| Formula | Symmetry | Case | Method | Remark | Wavenumber of the lowest-lying optical phonon at the Brillouin zone centre (negative if imaginary) [cm^-1] |
|---|---|---|---|---|---|
| Ta2NbWRu2 | Cmmm | at 5 GPa | HSE06 | - | 104.8 |
| cubic ZnRa2SeO6 | Fm-3m | lattice parameters set to Ra2ZnTeO6 values | r²SCAN | doubtful: two programs disagree under PBEsol | -98.08 |
| tetragonal PtBaGe3 | I4mm | - | PBEsol | - | 93.56 |
| monoclinic Sn2Ge2S3Se | Cm | - | PET-OMat-S (machine-learned potential) | - | 57.81 |
| CsZn4BiAs2 | P4/mmm | +1% uniaxial strain along [001] | HISS | - | -26.41 |
| cubic AlNiCoNb | F-43m | under 1.5 GPa | PBEsol | - | 110.9 |
| LaFeGe3 | I4mm | -2.25% biaxial strain in the (001) plane, other dimensions held | r²SCAN | - | 108.8 |
| SrFeF6 | R-3 | - | r²SCAN | - | -645.3 |
| ZrPdCuIn | F-43m | - | PBEsol | - | 111.1 |
| D03 AlCu3 | - | -1% equibiaxial strain in (111) | PBEsol | - | 160.9 |
| orthorhombic ZrPSe | Immm | - | r²SCAN | - | 111.8 |
| SrNiP | P-6m2 | - | HISS | - | 133.2 |
| tetragonal BiLiCa | I4/mmm | - | PET-OMAD-S (machine-learned potential) | - | 47.28 |
| rhombohedral Zn4MgS3Te2 | R3m | - | PBEsol | - | 23.45 |